DFT results

formula; space group; method; result
calcium rhodium oxide CaRhO3; P6322, no. 182; r2SCAN; "energy above the ground-state hull 63 meV per atom; atomisation energy per atom 5.06 eV atom⁻¹; density of states at the Fermi energy 0.30 per eV per atom; bare Sommerfeld coefficient 3.50 mJ/(mol K²); density 4.75 g/cm^3"
intermetallic NiPt12Ga3; P4/mmm, no. 123; r2SCAN; "energy above the ground-state hull 36 meV per atom; atomisation energy per atom 5.43 eV atom⁻¹; density of states at the Fermi energy 0.91 per eV per atom; bare Sommerfeld coefficient 34.2 mJ/(mol K²); density 18.3 g/cm^3; formation enthalpy with spin-orbit coupling -0.327 eV atom⁻¹"
La5Pd5Pt2; C2/m; r2SCAN; "energy above the ground-state hull 78 meV per atom; atomisation energy per atom 5.23 eV atom⁻¹; density of states at the Fermi energy 0.63 per eV per atom; bare Sommerfeld coefficient 17.9 mJ/(mol K²); density 9.31 g/cm^3; formation enthalpy with spin-orbit coupling -0.917 eV atom⁻¹"
intermetallic Mn2CrGa; P4/mmm, no. 123; r2SCAN; "energy above the ground-state hull 50 meV per atom; atomisation energy per atom 3.30 eV atom⁻¹; density of states at the Fermi energy 0.52 per eV per atom; bare Sommerfeld coefficient 4.92 mJ/(mol K²); density 6.63 g/cm^3"
strontium molybdenum cobalt phosphide SrMoCoP2; I-4m2, no. 119; r2SCAN; "energy above the ground-state hull 78 meV per atom; atomisation energy per atom 4.55 eV atom⁻¹; density of states at the Fermi energy 0.64 per eV per atom; bare Sommerfeld coefficient 7.55 mJ/(mol K²); density 5.47 g/cm^3"
intermetallic CoIrPt6; I4/mmm, no. 139; r2SCAN; "energy above the ground-state hull 25 meV per atom; atomisation energy per atom 5.80 eV atom⁻¹; density of states at the Fermi energy 0.74 per eV per atom; bare Sommerfeld coefficient 13.84 mJ/(mol K²); density 20.05 g/cm^3; formation enthalpy with spin-orbit coupling -0.041 eV atom⁻¹"
intermetallic CoNi3Rh3; P63/m, no. 176; r2SCAN; "energy above the ground-state hull 28 meV per atom; atomisation energy per atom 4.98 eV atom⁻¹; density of states at the Fermi energy 0.92 per eV per atom; bare Sommerfeld coefficient 15.19 mJ/(mol K²); density 10.53 g/cm^3"
Mg4TiTa3N8; R-3m; r2SCAN; "energy above the ground-state hull 62 meV per atom; atomisation energy per atom 5.97 eV atom⁻¹; density of states at the Fermi energy 0.25 per eV per atom; bare Sommerfeld coefficient 9.6 mJ/(mol K²); density 8.11 g/cm^3; formation enthalpy with spin-orbit coupling -1.357 eV atom⁻¹"
Y3Ni4Al2; C2/m; r2SCAN; "energy above the ground-state hull 0.0 meV per atom; atomisation energy per atom 4.78 eV atom⁻¹; density of states at the Fermi energy 0.59 per eV per atom; bare Sommerfeld coefficient 12.60 mJ/(mol K²); density 5.72 g/cm^3"
intermetallic Ta2VRh; Ama2, no. 40; r2SCAN; "energy above the ground-state hull 34 meV per atom; atomisation energy per atom 6.84 eV atom⁻¹; density of states at the Fermi energy 0.46 per eV per atom; bare Sommerfeld coefficient 4.36 mJ/(mol K²); density 13.52 g/cm^3; formation enthalpy with spin-orbit coupling -0.336 eV atom⁻¹"
palladium bismuth telluride Pd6BiTe; P4/mmm, no. 123; r2SCAN; "energy above the ground-state hull 83 meV per atom; atomisation energy per atom 3.83 eV atom⁻¹; density of states at the Fermi energy 0.86 per eV per atom; bare Sommerfeld coefficient 16.24 mJ/(mol K²); density 11.87 g/cm^3; formation enthalpy with spin-orbit coupling -0.149 eV atom⁻¹"
intermetallic TaFeNi14; P4/mmm, no. 123; r2SCAN; "energy above the ground-state hull 48 meV per atom; atomisation energy per atom 4.93 eV atom⁻¹; density of states at the Fermi energy 1.14 per eV per atom; bare Sommerfeld coefficient 43.0 mJ/(mol K²); density 9.97 g/cm^3; formation enthalpy with spin-orbit coupling -0.073 eV atom⁻¹"